{"formula": "BN9", "sg": "R3", "xc": "r2SCAN meta-GGA", "optical dielectric constant": 2.35}
{"formula": "In₂GaAlS₆", "sg": "R3, no. 146", "xc": "MACE-MPA-0 (machine-learned potential)", "remark": "without LO-TO splitting", "highest Γ-point phonon frequency [cm-1]": 331}
{"formula": "rubidium tellurate", "sg": "Fd-3m, no. 227", "xc": "DD-r2SCANH with spin-orbit coupling", "calculated band gap [eV]": 6.84}
{"formula": "Fe₄GeTe₂", "sg": "R-3m, no. 166", "xc": "r2SCAN+rVV10", "ρ [g/cm³]": 6.76, "atomisation energy per atom [eV atom⁻¹]": 4.16, "density of states at the Fermi level [per eV per atom]": 0.422}
{"formula": "Fe3TiO6", "sg": "P1", "xc": "r2SCAN+U", "ρ [g/cm³]": 4.99, "energy relative to the most stable decomposition products [meV/atom]": 20}
{"formula": "LiMnScF₇", "sg": "Cc, no. 9", "xc": "r2SCAN+U", "ρ [g/cm³]": 3.36, "energy relative to the most stable decomposition products [meV/atom]": 29}
{"formula": "monoclinic BaBiO3", "sg": "C2/m", "case": "+4.5% shear strain between [010] and [001]", "xc": "SevenNet-0 (machine-learned potential)", "E_strain [meV/atom]": 5.212, "shearing stress (τ) [GPa]": 2.148}
{"formula": "Be(BF4)F", "sg": "Cc", "xc": "r2SCAN meta-GGA", "optical dielectric constant": 1.78}